Simulation summary

Zr-Rh-Pd-Sn compound ZrRhPdSn (F-43m, cubic)
functional: DFT-r2SCAN
Im ε_inter at ħω = 3 eV: 14
Im ε_inter at ħω = 5 eV: 14

Zr-Ni-Al compound ZrNi₄Al₈ (I4/mmm, tetragonal)
functional: DFT-r2SCAN
Im ε_inter at ħω = 3 eV: 14
Im ε_inter at ħω = 5 eV: 14

Sc-Hf-Ir compound Sc₂HfIr₉ (P4/mmm, tetragonal)
functional: DFT-r2SCAN
Im ε_inter at ħω = 3 eV: 19
Im ε_inter at ħω = 5 eV: 14

Ca-Rh-Al compound CaRhAl (Pbcm, orthorhombic)
functional: DFT-r2SCAN
Im ε_inter at ħω = 3 eV: 9.0
Im ε_inter at ħω = 5 eV: 4.5

Ba-Sr-Pt compound BaSr₃Pt (I4mm, tetragonal)
functional: r2SCAN+rVV10
Im ε_inter at ħω = 3 eV: 3.6
Im ε_inter at ħω = 5 eV: 2.0

Ba-Mg-In compound BaMg₃In₂ (P6₃/mmc, hexagonal)
functional: DFT-r2SCAN
Im ε_inter at ħω = 3 eV: 11
Im ε_inter at ħω = 5 eV: 2.4

Sc-Ag-Au compound Sc₃Ag₃Au₂ (P-62m, hexagonal)
functional: DFT-r2SCAN
Im ε_inter at ħω = 0.5 eV: 81
Im ε_inter at ħω = 0.75 eV: 61
Im ε_inter at ħω = 1 eV: 46
Im ε_inter at ħω = 1.25 eV: 22
Im ε_inter at ħω = 1.5 eV: 15
Im ε_inter at ħω = 2 eV: 15

TaVCr4 (F-43m)
functional: DFT-r2SCAN
Im ε_inter at ħω = 3 eV: 27
Im ε_inter at ħω = 5 eV: 13

Ca-Y-Ga compound Ca₂YGa₆ (P6/mmm, hexagonal)
functional: DFT-r2SCAN
Im ε_inter at ħω = 3 eV: 12
Im ε_inter at ħω = 5 eV: 7.8

Sr-Ca-Rh compound Sr₂CaRh₂ (Immm, orthorhombic)
functional: DFT-r2SCAN
Im ε_inter at ħω = 3 eV: 13
Im ε_inter at ħω = 5 eV: 3.5

Cs2PtHg (P-3m1)
functional: DFT-r2SCAN
Im ε_inter at ħω = 3 eV: 3.4
Im ε_inter at ħω = 5 eV: 3.5

La-Cu-Zn-Al compound La₂CuZnAl₆ (P4mm, tetragonal)
functional: DFT-r2SCAN
Im ε_inter at ħω = 3 eV: 19
Im ε_inter at ħω = 5 eV: 8.3

Nb-Mo compound Nb₂Mo₃ (P4/mmm, tetragonal)
functional: DFT-r2SCAN
Im ε_inter at ħω = 0.5 eV: 38
Im ε_inter at ħω = 0.75 eV: 33
Im ε_inter at ħω = 1 eV: 31
Im ε_inter at ħω = 1.25 eV: 35
Im ε_inter at ħω = 1.5 eV: 31
Im ε_inter at ħω = 2 eV: 23

ScPd2Ge (Cmcm)
functional: DFT-r2SCAN
Im ε_inter at ħω = 3 eV: 14
Im ε_inter at ħω = 5 eV: 8.3

Cu-Ag-In compound CuAgIn₂ (Amm2, orthorhombic)
functional: DFT-r2SCAN
Im ε_inter at ħω = 3 eV: 8.0
Im ε_inter at ħω = 5 eV: 2.7

scandium tungsten molybdenum carbide (Sc₂WMoC₃) (Cm, monoclinic)
functional: DFT-r2SCAN
Im ε_inter at ħω = 0.5 eV: 42
Im ε_inter at ħω = 0.75 eV: 45
Im ε_inter at ħω = 1 eV: 36
Im ε_inter at ħω = 1.25 eV: 25
Im ε_inter at ħω = 1.5 eV: 21
Im ε_inter at ħω = 2 eV: 14

Sc-Rh-Cu-Al compound Sc₄RhCu₂Al (R-3m, rhombohedral)
functional: DFT-r2SCAN
Im ε_inter at ħω = 3 eV: 11
Im ε_inter at ħω = 5 eV: 11

La₆PSe₃S₂ (C2/m, monoclinic)
functional: r2SCAN+rVV10
Im ε_inter at ħω = 3 eV: 3.4
Im ε_inter at ħω = 5 eV: 6.2

lanthanum scandium carbide (LaScC) (Pmmn, orthorhombic)
functional: r2SCAN+rVV10
Im ε_inter at ħω = 0.5 eV: 29
Im ε_inter at ħω = 0.75 eV: 21
Im ε_inter at ħω = 1 eV: 9.9
Im ε_inter at ħω = 1.25 eV: 14
Im ε_inter at ħω = 1.5 eV: 13
Im ε_inter at ħω = 2 eV: 12

molybdenum rhodium boride (Mo₂RhB₂) (Immm, orthorhombic)
functional: DFT-r2SCAN
Im ε_inter at ħω = 0.5 eV: 53
Im ε_inter at ħω = 0.75 eV: 52
Im ε_inter at ħω = 1 eV: 47
Im ε_inter at ħω = 1.25 eV: 38
Im ε_inter at ħω = 1.5 eV: 39
Im ε_inter at ħω = 2 eV: 29

SrMo2Si2C (P4/mmm)
functional: DFT-r2SCAN
Im ε_inter at ħω = 0.5 eV: 14
Im ε_inter at ħω = 0.75 eV: 18
Im ε_inter at ħω = 1 eV: 28
Im ε_inter at ħω = 1.25 eV: 24
Im ε_inter at ħω = 1.5 eV: 23
Im ε_inter at ħω = 2 eV: 24

silver indium selenide (AgInSe₂) (R-3m, rhombohedral)
functional: DFT-r2SCAN
Im ε_inter at ħω = 3 eV: 18
Im ε_inter at ħω = 5 eV: 8.3

Mg5Au4In (P4/mmm)
functional: DFT-r2SCAN
Im ε_inter at ħω = 3 eV: 3.4
Im ε_inter at ħω = 5 eV: 2.6

Ru-Ti-Al compound Ru₂TiAl (P4/mmm, tetragonal)
functional: DFT-r2SCAN
Im ε_inter at ħω = 3 eV: 26
Im ε_inter at ħω = 5 eV: 12